At the HSE06 hybrid DFT level, Ta2Ga (P63/mmc) shows a density of states N(E) averaged over approximately EF ± 0.2 eV of 0.504 states/eV per atom.
According to HLE17, Mo (Im-3m) (ε_[110] = +1%, uniaxial) has a density of states N(E) averaged over approximately EF ± 0.2 eV of 0.743 states/eV per atom and an avg. Fermi velocity vF of 7.597 10⁵ m/s.
According to HSE06 hybrid DFT, La1 Rh2 Zn3 (P6/mmm) (uniaxially strained by +2% along [1-100], zero transverse strain) has a density of states N(E) averaged over approximately EF ± 0.2 eV of 0.503 states/eV per atom, a ΔE vs. the undeformed cell of 2.701 meV per atom and a stress along the uniaxial loading direction (positive for tension) of 2.498 GPa.
At the rSCAN level, CSi3 (P-6m2) (+0.75% biaxial strain in the (0001) plane) shows a density of states N(E) averaged over approximately EF ± 0.2 eV of 0.119 states/eV per atom.
At the vdW-DF level, Co2 Mg1 Si1 (Fm-3m) shows a density of states N(E) averaged over approximately EF ± 0.2 eV of 0.651 states/eV per atom and an avg. Fermi velocity vF of 2.463 10⁵ m/s.
According to HISS, C4 Nb1 V3 (Pmmm) has a density of states N(E) averaged over approximately EF ± 0.2 eV of 0.360 states/eV per atom.
At the rev-vdW-DF2 level, F6 N1 O2 Pt1 (Cmmm) (uniaxially strained by +1.6% along [010], zero transverse strain) shows a density of states N(E) averaged over approximately EF ± 0.2 eV of 0.715 states/eV per atom, a degree of spin polarisation around EF of -72.11 %, a maximum local spin moment of 0.456 Bohr magnetons, a ΔE vs. the undeformed cell of -0.159 meV per atom and a stress along the uniaxial loading direction (positive for tension) of 0.704 GPa.
According to HSE06 hybrid DFT, Ir1 Mo4 Ru1 W2 (Pmmm) has a density of states N(E) averaged over approximately EF ± 0.2 eV of 0.814 states/eV per atom.
At the r2SCAN meta-GGA level, Eu2Cu2In (Immm) shows a density of states N(E) averaged over approximately EF ± 0.2 eV of 0.938 states/eV per atom, a degree of spin polarisation around EF of 39.97 %, a G_Hill of 22.79 GPa, a Young's modulus E in the Hill approximation of 59.42 GPa, a maximum local spin moment of 6.884 Bohr magnetons and a Hill-averaged Poisson ratio of 0.303.
At the DFT (PBEsol) level, La1 Mg1 Ni2 (R-3m) shows a density of states N(E) averaged over approximately EF ± 0.2 eV of 0.635 states/eV per atom, an avg. Fermi velocity vF of 3.501 10⁵ m/s, a G_Hill of 28.46 GPa, a Young's modulus E in the Hill approximation of 74.87 GPa, a second-order elastic constant C11 of 112.2 GPa and a second-order elastic constant C12 of 55.37 GPa.
At the optB88-vdW level, the (100) surface of Sc5Sb4S (I4/mmm) (8.1 Å film) shows a density of states N(E) averaged over approximately EF ± 0.2 eV of 0.492 states/eV per atom.
At the rMS-RPBEl level, Ga1 Pd5 Zr1 (P4/mmm) (ε_[001] = +1%, uniaxial) shows a density of states N(E) averaged over approximately EF ± 0.2 eV of 0.190 states/eV per atom.
According to HSE06 hybrid DFT, Al1 Eu2 Zn7 (P-4m2) (ε_[110] = -1%, uniaxial) (remark: doubtful) has a density of states N(E) averaged over approximately EF ± 0.2 eV of 0.477 states/eV per atom and a degree of spin polarisation around EF of -1.55 %.
According to DFT (PBEsol), L12 VCo₃ has a density of states N(E) averaged over approximately EF ± 0.2 eV of 0.867 states/eV per atom and an avg. Fermi velocity vF of 2.780 10⁵ m/s.
At the r2SCAN meta-GGA level, Rh5PtNi4 (P3m1) (-3.6% uniaxial strain along [0001]) shows a density of states N(E) averaged over approximately EF ± 0.2 eV of 1.316 states/eV per atom, a degree of spin polarisation around EF of -6.79 % and a maximum local spin moment of 0.950 Bohr magnetons.
At the v2-sregTM level, the (010) surface of ScPdAu4 (C2/m) (17.3 Å film) shows a density of states N(E) averaged over approximately EF ± 0.2 eV of 0.432 states/eV per atom.
According to LDA+SOC, Mg1 Mn1 N1 Ni2 (P4/mmm) has a density of states N(E) averaged over approximately EF ± 0.2 eV of 0.825 states/eV per atom, a maximum local spin moment of 1.121 Bohr magnetons and a maximum absolute m_orb over all atomic sites of 0.060 Bohr magnetons.
According to DFT (PBEsol), Li1 O8 (Cm) (remark: doubtful: the cells may differ in a second way, such as a distortion that only some of them made, so their differences needn't come from the stated change) has a density of states N(E) averaged over approximately EF ± 0.2 eV of 0.276 states/eV per atom.
At the AM05 level, Pt1 Y2 Zn1 (P4/mmm) shows a density of states N(E) averaged over approximately EF ± 0.2 eV of 0.608 states/eV per atom and an avg. Fermi velocity vF of 4.495 10⁵ m/s.
According to OFR2, Sn1 Zn7 (Fm-3m) has a density of states N(E) averaged over approximately EF ± 0.2 eV of 0.298 states/eV per atom.
At the r2SCAN+rVV10 level, Co1 Hf1 Ru1 Sc1 (F-43m) shows a density of states N(E) averaged over approximately EF ± 0.2 eV of 0.353 states/eV per atom and an avg. Fermi velocity vF of 3.840 10⁵ m/s.
According to MS-B86bl, Cu2 Mg1 Sr1 (P6₃/mmc) has a density of states N(E) averaged over approximately EF ± 0.2 eV of 0.460 states/eV per atom.
At the DFT (PBEsol) level, Mo4 W3(110) (C2/m) (slab thickness = 12.9 Å) shows a density of states N(E) averaged over approximately EF ± 0.2 eV of 0.689 states/eV per atom.
According to DFT (PBEsol), Ag5 In4 (Immm) (lattice parameters set to Ag₅Al₄ values) has a density of states N(E) averaged over approximately EF ± 0.2 eV of 0.325 states/eV per atom.
At the TM level, Co3 Cu3 Sn2 (Pmmm) shows a density of states N(E) averaged over approximately EF ± 0.2 eV of 0.768 states/eV per atom, a degree of spin polarisation around EF of -36.23 % and a maximum local spin moment of 1.338 Bohr magnetons.
According to r2SCAN meta-GGA, V2CrC2 (Cmc21) has a density of states N(E) averaged over approximately EF ± 0.2 eV of 0.643 states/eV per atom.
At the TASK level, SnCdSeTe (R3m) shows a density of states N(E) averaged over approximately EF ± 0.2 eV of 0.043 states/eV per atom.
According to DFT-LDA, CsCl-type LaSb (Pm-3m) has a density of states N(E) averaged over approximately EF ± 0.2 eV of 0.849 states/eV per atom and an avg. Fermi velocity vF of 3.244 10⁵ m/s.
At the MS-B86bl level, Ag1 Mg3 Y4 (P4/mmm) (ε_biax = -0.5% in the (110) plane) shows a density of states N(E) averaged over approximately EF ± 0.2 eV of 0.999 states/eV per atom.
At the MS1 level, AlGa4NSb4 (R3m) shows a density of states N(E) averaged over approximately EF ± 0.2 eV of 0.107 states/eV per atom.
At the r2SCAN meta-GGA level, Ag2 Cd2 Ga1 In1 (Pm) shows a density of states N(E) averaged over approximately EF ± 0.2 eV of 0.293 states/eV per atom.
According to r2SCAN meta-GGA, Fe1 Se3 U1 (Cmcm) has a density of states N(E) averaged over approximately EF ± 0.2 eV of 0.629 states/eV per atom, a degree of spin polarisation around EF of 71.42 % and a maximum local spin moment of 2.218 Bohr magnetons.